Simulation summary

Within r²SCAN with HSE06 band edges, Be on B's site in Mg2(BO3)F (space group Pnma) is found to have a number of singly occupied orbitals in the 0 charge state of 1 and a number of singly occupied orbitals in the -1 charge state of 0.00.